According to r2SCAN meta-GGA, langasite-type La3Ga5ZrO14 (remark: signs depend on the cell's orientation) has a piezoelectric stress coefficient (e11) of -0.22 C/m² and a piezoelectric stress coefficient (e14) of 0.19 C/m².
At the r2SCAN meta-GGA level, SrSi7N10 (Pc, No. 7) (remark: signs depend on the cell's orientation) shows a piezoelectric stress coefficient (e31) of 0.68 C/m², a piezoelectric stress coefficient (e32) of 0.53 C/m², a piezoelectric stress coefficient (e33) of 0.73 C/m² and a piezoelectric stress coefficient (e35) of 0.39 C/m².
At the r2SCAN meta-GGA level, YBiCu2O2Se2 (P4mm) (remark: signs depend on the cell's orientation) shows a piezoelectric stress coefficient (e15) of -0.81 C/m², a piezoelectric stress coefficient (e31) of 0.23 C/m² and a piezoelectric stress coefficient (e33) of -0.14 C/m².
According to r2SCAN+rVV10 and r2SCAN, GeSbF5 (P1, No. 1) (remark: signs depend on the cell's orientation) has a piezoelectric stress coefficient (e11) of 0.27 C/m², a piezoelectric stress coefficient (e12) of -0.07 C/m², a piezoelectric stress coefficient (e13) of -0.09 C/m², a piezoelectric stress coefficient (e14) of 0.23 C/m², a piezoelectric stress coefficient (e15) of -0.69 C/m² and a piezoelectric stress coefficient (e16) of -0.32 C/m².
At the r2SCAN+U and HSE06 level, SrCuCoF6 (C2, No. 5) (remark: signs depend on the cell's orientation) shows a piezoelectric stress coefficient (e14) of 0.07 C/m², a piezoelectric stress coefficient (e16) of -0.17 C/m², a piezoelectric stress coefficient (e21) of -0.06 C/m², a piezoelectric stress coefficient (e22) of -0.40 C/m², a piezoelectric stress coefficient (e23) of -0.09 C/m² and a piezoelectric stress coefficient (e25) of -0.04 C/m².
According to r2SCAN+rVV10 and r2SCAN, InAlS3 (Cmc2_1, No. 36) (remark: signs depend on the cell's orientation) has a piezoelectric stress coefficient (e15) of -0.67 C/m², a piezoelectric stress coefficient (e24) of -0.13 C/m², a piezoelectric stress coefficient (e31) of -0.62 C/m², a piezoelectric stress coefficient (e32) of -0.15 C/m² and a piezoelectric stress coefficient (e33) of 0.22 C/m².
According to r2SCAN meta-GGA, TaFeRuGa (F-43m, No. 216) (remark: signs depend on the cell's orientation) has a piezoelectric stress coefficient (e14) of -0.31 C/m².
According to r2SCAN meta-GGA, Ag3P11 (Cm) (remark: signs depend on the cell's orientation) has a piezoelectric stress coefficient (e11) of 0.01 C/m², a piezoelectric stress coefficient (e12) of 0.02 C/m², a piezoelectric stress coefficient (e13) of 0.01 C/m², a piezoelectric stress coefficient (e15) of -0.11 C/m², a piezoelectric stress coefficient (e24) of 0.08 C/m² and a piezoelectric stress coefficient (e26) of 0.02 C/m².
According to r2SCAN and HSE06, FeGa2S4 (I-42m, No. 121) (remark: signs depend on the cell's orientation) has a piezoelectric stress coefficient (e14) of -0.06 C/m² and a piezoelectric stress coefficient (e36) of 0.07 C/m².
At the r2SCAN+rVV10 and r2SCAN level, CuAlTe2 (Pm, No. 6) (remark: signs depend on the cell's orientation) shows a piezoelectric stress coefficient (e31) of 0.01 C/m², a piezoelectric stress coefficient (e32) of 0.00 C/m², a piezoelectric stress coefficient (e33) of 0.00 C/m² and a piezoelectric stress coefficient (e35) of -0.01 C/m².
According to r2SCAN+rVV10 and r2SCAN, SnGe3S4 (Pm) (remark: signs depend on the cell's orientation) has a piezoelectric stress coefficient (e31) of 0.17 C/m², a piezoelectric stress coefficient (e32) of 0.20 C/m², a piezoelectric stress coefficient (e33) of 0.46 C/m² and a piezoelectric stress coefficient (e35) of -0.02 C/m².
At the r2SCAN meta-GGA level, YBi(AsO4)2 (I-4m2, No. 119) (remark: signs depend on the cell's orientation) shows a piezoelectric stress coefficient (e15) of 0.39 C/m² and a piezoelectric stress coefficient (e31) of 0.50 C/m².